First-principles data

[r2SCAN meta-GGA] Sr5Si2N6 (C2/c): electron mass (along b) = 0.38 m_e, electron mass (at 2° from [10−1]) = 0.49 m_e, electron mass (at 18° from [101]) = 0.50 m_e
[r2SCAN+rVV10] C22H22Cl2S2 (P-1): electron mass (at 7° from b) = 1.8 m_e, electron mass (at 7° from the normal to the bc plane) = 4.5 m_e, electron mass (at 5° from the normal to the ab plane) = 38 m_e
[r2SCAN+U+rVV10] Na6TiI8 (R-3m): electron mass (in the ab plane) = 8.7 m_e, electron mass (along c) = 23 m_e
[r2SCAN+rVV10] CoC34O4 (R-3m): electron mass (in the ab plane) = 3.5 m_e, electron mass (along c) = 3.2 m_e
[r2SCAN+rVV10] NaSn2IBr4 (C2/m): electron mass (along b) = 0.35 m_e, electron mass (at 12° from the normal to the ab plane) = 0.50 m_e, electron mass (at 12° from a) = 1.6 m_e
[r2SCAN meta-GGA] NaBS4O14 (P2_1/c): electron mass (at 7° from c) = 0.72 m_e, electron mass (along b) = 0.86 m_e, electron mass (at 7° from the normal to the bc plane) = 0.89 m_e
[r2SCAN meta-GGA] Gd2W2O9 (Pbcn): electron mass (along c) = 1.4 m_e, electron mass (along b) = 3.8 m_e, electron mass (along a) = 44 m_e
[r2SCAN meta-GGA] CsBaRhO3 (C2/m): electron mass (along b) = 3.5 m_e, electron mass (at 17° from a) = 16 m_e, electron mass (at 17° from the normal to the ab plane) = 31 m_e